Simulation summary

Compound & Symmetry & Functional & Result \\
\hline
BeSiP2 & No. 122 & r²SCAN shifted to the HSE06 gap & real part of the refractive index at 589 nm with the electric field perpendicular to c 3.11; refractive index along the c axis at 589 nm 3.12 \\
Li3GdP2 & No. 164 & r²SCAN shifted to the HSE06 gap & real part of the refractive index at 589 nm with the electric field perpendicular to c 4.06; refractive index along the c axis at 589 nm 3.71 \\
BiCuGe2O6 & No. 15 & r²SCAN shifted to the HSE06 gap & 589 nm refractive index along an indicatrix axis inclined at 32° to a 2.03; n (E ∥ b, λ = 589 nm) 2.13; refractive index at 12° from [001] at a wavelength of 589 nm 2.17 \\
K5PaO5 & No. 12 & r²SCAN shifted to the HSE06 gap & n (E ∥ b, λ = 589 nm) 1.73; na(589 nm) 1.76; refractive index n for 589 nm light polarised normal to (001) 1.78 \\
CsCrP2Se6S & No. 5 & r²SCAN+rVV10 shifted to the HSE06 gap & refractive index n for 589 nm light polarised normal to (001) 2.53; n (E ∥ b, λ = 589 nm) 2.76; na(589 nm) 2.85 \\
CdIn2SiAs4 & No. 121 & r²SCAN+rVV10 shifted to the HSE06 gap & real part of the refractive index at 589 nm with the electric field perpendicular to c 3.96; refractive index along the c axis at 589 nm 4.05 \\
La2GaSbO7 & No. 74 & r²SCAN shifted to the HSE06 gap & na(589 nm) 2.05; n (E ∥ b, λ = 589 nm) 2.02; refractive index along the c axis at 589 nm 2.03 \\
Cs3NbF6 & No. 2 & r²SCAN shifted to the HSE06 gap & refractive index at 589 nm for light polarized at 50° to b 1.53; refractive index at 29° from [001] at a wavelength of 589 nm 1.54; 589 nm refractive index along an indicatrix axis inclined at 15° to a 1.56 \\
rubidium tetrachlorocuprate & No. 123 & r²SCAN+rVV10 shifted to the HSE06 gap & real part of the refractive index at 589 nm with the electric field perpendicular to c 1.74; refractive index along the c axis at 589 nm 1.54 \\
PdPuI6 & No. 12 & r²SCAN+rVV10 shifted to the HSE06 gap & refractive index at 32° from [001] at a wavelength of 589 nm 1.18; n (E ∥ b, λ = 589 nm) 3.05; 589 nm refractive index along an indicatrix axis inclined at 55° to a 2.89 \\
GaCrNbO6 & P42nm & r²SCAN+U shifted to the HSE06 gap & real part of the refractive index at 589 nm with the electric field perpendicular to c 2.82; refractive index along the c axis at 589 nm 2.87 \\
SiBPN4 & No. 146 & r²SCAN shifted to the HSE06 gap & real part of the refractive index at 589 nm with the electric field perpendicular to c 1.87; refractive index along the c axis at 589 nm 1.88 \\